monoclinic HfO2 (space group P21/c), Mg on Hf's site next to interstitial Cu
functional: PBE0
ε(+2/+1) − Ev: 0.61 eV
ε(+1/0) − Ev: 1.50 eV
ε(0/-1) − Ev: 3.53 eV
ε(-1/-3) − Ev: 5.73 eV

orthorhombic RhPS (space group Pca2₁, No. 29)
functional: DFT (r2SCAN)
magnitude of CQ(S): 14.4 MHz
highest NQR transition frequency for S: 7.18 MHz

CaCdAsH (space group R-3m)
functional: DFT (r2SCAN)
in-plane electron effective mass m*ab: 0.59 m_0
electron m* (∥ c): 0.55 m_0

tetragonal Sr₂Ir₃ZnSn₄ (space group P-4m2, No. 115)
functional: DFT (r2SCAN)
bare Drude plasma energy: 4.07 eV
lowest principal unscreened plasma frequency: 2.60 eV
energy of the lowest-lying plasmon: 13.55 eV
plasmonic FOM (−Re ε/Im ε) at 633 nm: 0.24
fraction of incident sunlight absorbed by an opaque specimen: 38 %
visible light transmission (VLT) through a 10 nm film: 32 %

Li2FeSiO4 (space group Pmn21)
functional: r²SCAN+U
electron band mass: 0.71 m_0

orthorhombic Sc₃AlSe₆ (space group Cmc2₁, No. 36)
functional: r²SCAN shifted to the HSE06 gap
zero-frequency electronic refractive index: 2.79
high-frequency dielectric constant: 7.81
refractive index at 589 nm: 3.13
optical anisotropy Δn in the long-wavelength limit: 0.073
Δn at 589 nm: 0.156
threshold energy for direct absorption of 1 per micrometer: 2.37 eV

orthorhombic Sr₄GaON₃ (space group Pbca, No. 61)
functional: DFT (r2SCAN)
mass density: 4.98 g cm⁻³
energy relative to competing phases: 65 meV atom⁻¹
cohesive energy: 4.25 eV/atom
experimental value: density = 4.764 g/cm³ (orthorhombic, single crystal, 150 K, calculated from X-ray cell)

hexagonal SrV₆O₁₁ (space group P6₃/mmc, No. 194)
functional: DFT (r2SCAN)
magnetic moment: 0.56 μB per atom

rhombohedral Sr₃SbO₆ (space group R-3, No. 148), recoil-free γ-ray resonance absorption by antimony-121
functional: DFT (r2SCAN)
average isomer shift relative to InSb: 8.18 mm/s

non-crystalline Nb₂O₅–TiO₂–Ta₂O₅ (41.6 mol% Nb₂O₅, 54 mol% TiO₂, 4.4 mol% Ta₂O₅)
functional: r²SCAN+rVV10
remark: a learned potential made the glass
harmonic cV at 100 K: 0.201 J/g·K
harmonic cV at 150 K: 0.312 J/g·K
harmonic cV at 200 K: 0.398 J/g·K
harmonic cV at 250 K: 0.464 J/g·K
harmonic cV at room temperature: 0.512 J/g·K
harmonic cV at 400 K: 0.576 J/g·K

tetragonal BiNiIrO₆ (space group P4₂nm, No. 102)
functional: r²SCAN+U
Bi RMS displacement per axis at 0 K: 0.027 Å
Ni RMS displacement per axis at 0 K: 0.038 Å
Ir RMS displacement per axis at 0 K: 0.025 Å
O RMS displacement per axis at 0 K: 0.055 Å

AcOCl (space group P4/nmm)
functional: r²SCAN shifted to the HSE06 gap
index of refraction at 589 nm for light polarized perpendicular to the c-axis: 1.95
refractive index n in the crystallographic c direction at λ = 589 nm: 1.94

orthorhombic Zr₃SnB (space group Cmcm, No. 63)
functional: DFT (r2SCAN)
enthalpy of formation: -0.63 eV/atom

trigonal MgCd₂SSe₂ (space group P3m1, No. 156)
functional: PET-MAD-S 1.6 (machine-learned potential)
lowest optical-branch frequency at the BZ center (negative for an imaginary mode): 55.88 1/cm

cubic Ba₆ZrS₈ (space group Fm-3m, No. 225)
functional: r²SCAN+rVV10
mean Ba on-site force constant: 76 N/m
mean Zr on-site force constant: 140 N/m
mean S on-site force constant: 78 N/m

monoclinic La₂RhGa (space group P2₁/m, No. 11)
functional: DFT (r2SCAN)
shear modulus μ: 13.7 GPa
Young's modulus E: 38.0 GPa
lateral contraction ratio ν: 0.38
mass density: 7.13 g cm⁻³
modulus of hydrostatic compression: 51.9 GPa
universal anisotropic index: 1.4